Compound	Space group	Functional	Remark	Result
vacancy-ordered double perovskite Cs2TeCl6	-	r2SCAN+rVV10 and r2SCAN	-	electron–LO-phonon coupling constant αe 2.98; binding energy of the electron polaron 70 meV; m*_pol (electron) 1.1 m₀; average ħω_LO 22 meV
CrPbAsO6	P312	HSE	-	computed smallest direct band-gap energy Eg,dir 0.98 eV; computed electronic band gap Eg with SOC included 0.95 eV
Ba2RhPdZn6	Fm-3m	r²SCAN	-	closest Rh–Zn contact distance 2.42 Å; closest Pd–Zn contact distance 2.46 Å; closest Ba–Zn contact distance 3.45 Å
ZrScCuSe4	Imma	r²SCAN	may be too low, without LO-TO splitting	phonon cut-off frequency ν_max 292 1/cm